| Formula | Space group | Theory | Formation energy relative to the convex hull [meV per atom] | Theoretical density [g/cm3] |
|---|---|---|---|---|
| F6KPuRb2 | C2/m | r²SCAN+U | 37 | 4.50 |
| Cl6MnNaPu | P-31c | r²SCAN+U | 21 | 3.66 |